Calculated properties

## Co₄Pd₅PtNi₂ (P1), ordered P1 structure with 35% unlike-atom pairs
HISS results
remark: doubtful: the cells may be in different spin or electronic states, so their differences needn't come from the stated change
net spin moment: 1.05 μB/atom

## RbNaGeO₃ (Pna2₁)
r²SCAN results
modulus of the sodium nuclear quadrupole coupling e²Qq/h: 0.770 MHz
Na NQR frequency ν_NQR (highest line): 0.424 MHz
V_zz(Ge): -12.0 ×10²¹ V/m²
quadrupole asymmetry parameter for germanium: 0.89
modulus of the germanium nuclear quadrupole coupling e²Qq/h: 56.7 MHz
Ge NQR frequency ν_NQR (highest line): 8.83 MHz

## SrAgAuIn (R3m)
r²SCAN results
hyperbolic bandwidth: 0.00 eV
⟨ε_2^inter⟩ (800–2500 nm): 25

## MgPuBr₆ (P3̄1m)
r²SCAN+rVV10 results
minimum magnesium–bromine bond distance d_min: 2.68 Å
minimum plutonium–bromine bond distance d_min: 2.76 Å